We ran r²SCAN on O₂₄Ru₄Sr₈TeW in P-1 and found that its magnetic moment per formula unit is 0.00 μB.